Simulation summary

Compound  Symmetry  Case  Method  Average voltage vs. Al down to 0.05 V [V]  Aluminum storage capacity with a lower cutoff voltage of 0.05 V [mAh/g]  Volumetric change when discharged against aluminum to a 0.05 V cut-off [%]
Mo3O7F2  Amm2  metal: Al, role: anode  r²SCAN  0.60  2632  82